| crystal | space group | case | theory | remark | result |
|---|---|---|---|---|---|
| MgZr3Al | Cmcm, no. 63 | - | r²SCAN | - | interband ε2 (3 eV) 15; interband ε2 (5 eV) 6.9 |
| ScAu2In | Fm-3m, no. 225 | - | r²SCAN | - | highest mode slope 4.2 cm-1/GPa; highest mode Gruneisen parameter 2.70; least Gruneisen parameter of modes from 50 cm-1 2.7; bulk modulus 116 GPa |
| Sc6CoIn2 | P-62m, no. 189 | - | r²SCAN | - | site moments (Co) 1.06 μB; site moments (In) -0.06 μB |
| orthorhombic Nb3B4(101)/trigonal La2O2Se(0001) | - | - | r2SCAN+rVV10 | this method failed a lab check: work of separation | work of separation 1.72 J/m² |
| MgCdS2 | R3m | - | r2SCAN+rVV10 | - | formation energy -1.2 eV/atom |
| Ba3Fe2TiO9 | P-3m1, no. 164 | - | r2SCAN+U | - | mean Bader charge (Ba) 1.60 e; mean Bader charge (Fe) 1.94 e; mean Bader charge (Ti) 2.31 e; mean Bader charge (O) -1.22 e |
| TlPbFe2I8 | P1, no. 1 | - | r2SCAN+U+rVV10 | - | largest spin moment within a sphere 3.81 μB |
| Ti4CrPd3 | P4/mmm, no. 123 | - | r²SCAN | - | formation energy -0.4 eV/atom |
| C12H30O24Sm2 | P-1 | - | HSE06 | 4f levels left out | computed least direct gap 4.63 eV |
| GdCo2CmO6 | Pmc21, no. 26 | - | r2SCAN+U shifted to the HSE06 gap | - | refractive index at long wavelengths 2.42; electronic permittivity 5.86; refractive index at 589 nm 2.56; birefringence at long wavelengths 0.023; birefringence at 589 nm 0.034; onset of direct absorption at 1 per μm 2.89 eV |
| Ca3La2Y2 | Cmmm | - | r²SCAN | - | magnetisation 0.011 T; spin polarisation at Fermi level -1 % |
| KSbP2S6 | P21, no. 4 | holes | r2SCAN with spin–orbit coupling | - | Seebeck coefficient at 600 K (doping 1e+18 per cm³) 709 μV/K; Seebeck coefficient at 600 K (doping 1e+19 per cm³) 511 μV/K; Seebeck coefficient at 600 K (doping 1e+20 per cm³) 318 μV/K; Seebeck coefficient at 600 K (doping 1e+21 per cm³) 150 μV/K |